Computed values

BaSrInWO6 in C2/c, no. 15 by r2SCAN+U -> energy above hull 41 meV/atom, density 7.45 g/cm³